Simulation summary

DFT-HSE06 predicts that NbPt₃ [P2₁/m] has a unit-cell volume of 247.2 Å³, a number of formula units Z of 4 and a volume per atom of 15.45 Å³.